Computed values

Crystal; Space group; System; experiment; Functional; Remark; Result
(01-1) PtCuF6 surface; P-1, no. 2; terminated by half a layer of F over half a layer of F and 2 F; -; r²SCAN; -; moment within spheres of topmost atoms (Cu) 0.73 μB
Fe0.25Sc0.75F3; R-3c, no. 167; random solid solution; -; r2SCAN+U; -; "mean nearest neighbour distances (Fe–F) 1.94 Å; mean nearest neighbour distances (Sc–F) 2.01 Å"
Mg2Ag5Al; Pbam; -; -; r²SCAN; -; states at the Fermi level 0.25 per eV per atom
La2VPt3Si4; P-4m2; -; -; r²SCAN; -; sizes of spin moments (with spin-orbit coupling, V) 1.93 μB
Cu2Rh2La3Si4; Immm, no. 71; -; -; r²SCAN; -; "states at the Fermi level per eV per atom of its element (La 5d) 0.99; states at the Fermi level per eV per atom of its element (La 4f) 0.070; states at the Fermi level per eV per atom of its element (Rh 4d) 0.39; states at the Fermi level per eV per atom of its element (Cu 3d) 0.11; states at the Fermi level per eV per atom of its element (Si 3p) 0.27"
Ni9Ti2Sb; P4/mmm, no. 123; -; -; r²SCAN; -; volume 12 Å³/atom
Rh2S3; R-3c, no. 167; -; Rh2S3 (Pbcn): cohesive energy = 4.61 eV per atom, density = 6.4 g/cm³ (298 K); r²SCAN; -; "energy above hull 0.0 meV/atom; cohesive energy 4.58 eV/atom; density 6.14 g/cm³"
V6AuGe; Pm-3; -; -; r²SCAN; -; "nearest neighbours (V–V) 2.38 Å; nearest neighbours (V–Ge) 2.70 Å; nearest neighbours (V–Au) 2.71 Å"
Sc2YN; R-3m, no. 166; -; -; r²SCAN; -; "wavelength (dip in reflectance) 500 nm; reflectance (dip in reflectance) 34 %"
Cu10ScY; Pmmm, no. 47; -; -; r²SCAN; -; "elastic constant (C11) 225 GPa; elastic constant (C12) 93.2 GPa; elastic constant (C13) 92.0 GPa; elastic constant (C22) 190 GPa; elastic constant (C23) 91.2 GPa; elastic constant (C33) 190 GPa"
AgMgLa; P-6m2, no. 187; -; -; r²SCAN; -; "states at the Fermi level per eV per atom of its element (La 5d) 1.12; states at the Fermi level per eV per atom of its element (La 4f) 0.12; states at the Fermi level per eV per atom of its element (Ag 4d) 0.036"
SrCu(OH)4·H2O; P2/c; -; -; r²SCAN; -; "vibrational free energy (50 K) 175 meV/atom; vibrational free energy (100 K) 173 meV/atom; vibrational free energy (200 K) 165 meV/atom; vibrational free energy (298 K) 152 meV/atom; vibrational free energy (600 K) 83 meV/atom; vibrational free energy (1000 K) -53 meV/atom"
CsH3As4O12; P1; -; -; r2SCAN + SOC; -; "valence spin splitting 0.00 meV; conduction spin splitting 0.00 meV"
Li2SiTe3; Cc, no. 9; -; -; TASK; -; computed band gap 2.5 eV
MgBa2TeO6; P-3m1, no. 164; -; -; HSE06; -; computed band gap 4.5 eV
Nb3Fe8Zn; P3m1; -; -; PET-OMat-S (machine-learned potential); not the ground state; "elastic constant C44 69.91 GPa; Poisson's ratio (Hill average) 0.258; longitudinal speed of sound in a polycrystal 5.376 km/s; transverse speed of sound in a polycrystal 3.071 km/s; elastic Debye temperature 434.3 K"
Heusler Cu2HfAl; Fm-3m; -; -; r²SCAN; -; "interband ε2 (0.5 eV) 1.2; interband ε2 (0.75 eV) 4.6; interband ε2 (1 eV) 7.3; interband ε2 (1.25 eV) 13; interband ε2 (1.5 eV) 20; interband ε2 (2 eV) 18"
AuAgCu; P2_1/m, no. 11; -; -; r²SCAN; -; "field gradient Vzz (Cu) 1.62 ×10²¹ V/m²; field gradient's asymmetry (Cu) 0.13; quadrupole coupling size (Cu) 8.62 MHz; highest NQR line (Cu) 4.32 MHz; field gradient Vzz (Ag) 1.12 ×10²¹ V/m²"
Ag2BrF2; Immm, no. 71; -; -; r²SCAN; -; "wavelength (dip in reflectance) 390 nm; reflectance (dip in reflectance) 3 %"
SnRh3La6; P2_1/m, no. 11; -; -; r²SCAN; -; resistivity times mean free path along worst axis 52.8 ×10⁻¹⁶ Ω m²
BaSr3Mg4; P4/mmm; -; -; r²SCAN; -; "electrons per atom (filled shells, Ba 5p) 6.0; band centre from the Fermi level (filled shells, Ba 5p) -14.20 eV"
(100) CuAuNi2 surface; I-4m2, no. 119; film thickness 7.3 Å; -; PBEsol; -; magnetic moment 0.2 μB/atom
ordered Na1.5Li0.5NpO3; P-1, no. 2; -; -; r²SCAN; -; "electron density of states mass 17 m_e; effective density of conduction states at 300 K 1.8e+21 per cm³; distance to the next conduction band of its spin 0.00 eV; hole mass 31 m_e; hole density of states mass 20 m_e; effective density of valence states at 300 K 2.3e+21 per cm³"
MnTiH; P4/mmm, no. 123; -; -; r²SCAN; -; "largest atomic moment 2.95 μB; magnetisation 0.00 T; size of the spin polarisation at Fermi level 0.00 %; lead of parallel spins over the best other order -147 meV per magnetic atom"
Tm2OS2; P2_1/c, no. 14; -; -; r²SCAN; -; "electron Frohlich coupling 3.29; electron polaron binding 151 meV; electron polaron mass 5.9 m_e; hole Frohlich coupling 2.02; hole polaron binding 92 meV"
HgAg2SiTe3Se; Cm, no. 8; -; -; r2SCAN+rVV10; -; volume 29 Å³/atom
Sc4Bi3As; Cmmm; -; -; r2SCAN+rVV10; -; "nearest neighbours (Sc–As) 2.81 Å; nearest neighbours (Sc–Bi) 2.93 Å"
Y5Te5Se2; C2/m, no. 12; -; -; r2SCAN+rVV10; -; "plasma frequency 1.87 eV; rms Fermi velocity 5.08 ×10⁵ m/s; resistivity times mean free path 74.6 ×10⁻¹⁶ Ω m²; lowest plasma frequency 0.96 eV; highest plasma frequency 2.72 eV; resistivity times mean free path along best axis 36.1 ×10⁻¹⁶ Ω m²"
ordered Ba1.5Sr0.5ZnAsSb; Pm, no. 6; -; -; PBEsol; -; volume 33 Å³/atom
Rh2B; Fdd2, no. 43; -; -; r²SCAN; -; "colour CIELAB (L*) 81; colour CIELAB (a*) 0.00; colour CIELAB (b*) 8; colour CIELAB (C*) 8"
Al7As6Sb; R3m; neutral As interstitial, 42-atom cell; -; r²SCAN; -; "net spin moment of the cell 1 μB; largest spin moment on one atom 0.305 μB"
NpBi2Tl3Se6; C2/m, no. 12; -; -; r2SCAN+rVV10; -; "hole mass (at 6° from the normal to the ab plane) 2.9 m_e; hole mass (along b) 5.7 m_e; hole mass (at 6° from a) 9.0 m_e"